Computed values

According to DFT (PBE), the (110) surface of CsCl-type CsH (space group Pm-3m) (21.8 Å film) has a film thickness t from the outermost nuclear positions of 19.03 Å and a closest atom–atom distance of 3.190 Å.